Computed values

When hexagonal NbAu2(10-10)/zircon-type TbPO4(100) is calculated with r2SCAN+rVV10 with HSE06 band edges (remark: this method failed a lab check: a barrier's change between two metals on one substrate; 4f levels left out), the E_c − E_F at the interface is 3.37 eV and the E_F − E_v at the interface is 4.54 eV. We ran r2SCAN+rVV10 on BaGeSiS4 in P21/m, no. 11 (at 600 K) and found that its 3rd-order/2nd-order force ratio in percent for thermal displacements with classical statistics is 24, its 4ph percentage of the scattering rate of heat-carrying modes is 14 and its percent of lattice heat conduction due to interband phonon tunneling is 17. We ran r2SCAN+rVV10 on Na3Tl3SnI8 in R-3m and found that its number of 6s electrons per thallium atom in filled states is 2.0, its centroid of the occupied Tl 6s PDOS (E_VBM = 0) is -4.08 eV, its number of 6p electrons per thallium atom in filled states is 0.9, its number of 5s electrons per tin atom in filled states is 2.0, its centroid of the occupied Sn 5s PDOS (E_VBM = 0) is -5.13 eV and its number of 5p electrons per tin atom in filled states is 1.6. We ran hybrid DFT (HSE06) on AgCdGaF6 in P-31c and found that its theoretical bandgap is 3.67 eV. When Ga2AlVO6 in C2/c (at 600 K) is calculated with r2SCAN+U, the lattice component of thermal conductivity (κ_l) is 10 W m⁻¹ K⁻¹, the monoisotopic lattice thermal conductivity is 10 W m⁻¹ K⁻¹, the lattice thermal conductivity at a grain size of 100 nm is 6.2 W m⁻¹ K⁻¹, the lattice component of thermal diffusivity is 2.8 mm²/s, the constant-volume volumetric heat capacity ρc_v is 3.64 MJ/(m³ K) and the mode-heat-capacity-weighted average anharmonic linewidth as a percentage of frequency is 1.8. We ran DFT (r2SCAN) on TmPm2Li3Se6 in C2/m, no. 12 and found that its formation energy from the elements is -1.94 eV per atom. When ordered LiGaS0.5Te1.5 in C2, no. 5 is calculated with DD-r2SCANH, the theoretical bandgap is 3.08 eV. We ran DFT (r2SCAN) on YCr6S8 in R-3 and found that its net magnetic moment μ is 0.00 μB/atom. We ran hybrid DFT (HSE06) on RuAg3F6 in P21/c, no. 14 and found that its maximum absolute site-projected moment within Ru spheres is 0.65 μ_B. We ran DFT (r2SCAN) on CsBe2PuF8 in R32 and found that its m*_DOS (electrons) is 47 m_e, its effective conduction band density of states (300 K) is 8e+21 cm^-3, its spacing of the two lowest conduction bands in the spin channel of the CBM is 0.00 eV, its exchange splitting between the conduction band minima of the two spin channels is 1.58 eV, its hole DOS mass m_dh is 31 m_e and its VB effective density of states at 300 K is 4.3e+21 cm^-3. We ran WC on ReB3 in R-3m and found that its cell volume per atom is 9.1 Å3/atom. When Tl3SbCl6 in P21/c, no. 14 is calculated with r2SCAN+rVV10, the number of 3p electrons per chlorine atom in filled states is 5.4 and the centroid of the occupied Cl 3p PDOS (E_VBM = 0) is -2.85 eV. When Ti3GeTe8 in P2, no. 3 is calculated with DFT (r2SCAN), the formation energy from the elements is -0.50 eV per atom. When CrVTa4C4 in R-3m, no. 166 is calculated with DFT (r2SCAN), the density of states within about 0.4 eV of the Fermi energy is 0.378 states/eV per atom, the DOS spin polarization near E_F is 18.38 % and the maximum local spin moment is 2.153 μ_B. When CaLaRh2 in Fm-3m is calculated with SevenNet-0 (machine-learned potential), the softest optical mode frequency at q = 0 (negative if unstable) is 62.47 1/cm. We ran DFT (r2SCAN) on FeLiNa3H6 in R-3m, no. 166 and found that its shortest Fe–H distance is 1.63 Å, its shortest Li–H distance is 1.98 Å and its shortest Na–H distance is 2.29 Å. We ran DFT (r2SCAN) on GaCo5(001) surface in C2/m, no. 12 (top layer 3 Co, then Co2Ga and, on the other side, top layer Co2Ga, then 3 Co) and found that its average surface energy is 1.98 J/m² and its average tensile surface stress (τ_11 + τ_22)/2 is 4.0 N/m. When AlGeSe in R-3m, no. 166 is calculated with PET-OMat-S+D3(BJ) (machine-learned potential), the cell volume per atom is 24.0 Å3/atom. When MgSnC2O6 in R-3, no. 148 is calculated with DFT (r2SCAN), the elastic constant C15 is -10.5 GPa. When SnRb3Cl6 in P21/c, no. 14 is calculated with r2SCAN+rVV10, the shortest Sn–Cl distance is 2.61 Å and the shortest Rb–Cl distance is 3.15 Å. When PtNb8(110) surface in I4/mmm, no. 139 (13.7 Å film) is calculated with DFT (r2SCAN), the work function φ is 4.52 eV. When BaCuInSi2 in I-4m2 (on the lattice of BaCuAlSi2) is calculated with DFT-PBEsol, the softest optical mode frequency at q = 0 (negative if unstable) is 36.29 1/cm. When PdYb in Pnma, no. 62 is calculated with DFT (r2SCAN), the average net Bader charge per Yb atom is 1.37 e and the average net Bader charge per Pd atom is -1.37 e. We ran r2SCAN with HSE06 band edges on Dy on Ba's site in cubic BaSnO3 in Pm-3m (in the growth that favours it most) (remark: further charges may be stable) and found that its E_form (E_F at midgap) is -0.10 eV.